Computed values

nickel manganese titanium oxide (NiMnTi2O6) [No. 146] by r²SCAN+U shifted to the HSE06 gap → n$_∞$ 2.26, clamped-ion dielectric permittivity ε(∞) 5.10, index of refraction at 589 nm 2.36, zero-frequency electronic birefringence Δn(0) 0.121, birefringence Δn at 589 nm 0.135, Abbe coefficient 16
BiCrO$_4$ [No. 63] by r²SCAN+U shifted to the HSE06 gap → n$_∞$ 2.22, clamped-ion dielectric permittivity ε(∞) 4.95, index of refraction at 589 nm 2.34, zero-frequency electronic birefringence Δn(0) 0.213, birefringence Δn at 589 nm 0.250, lowest photon energy with direct absorption coefficient α$_{dir}$ ≥ 1 μm⁻¹ 2.42 eV